linear response in PBEsol predicts that MoPd4Pt4 (I4/mmm) has an EPC constant λ of 0.22.
r2SCAN meta-GGA gives orthorhombic K3CuTe2O9 (Cmcm) a total magnetic moment per atom of 0.13 μB per atom.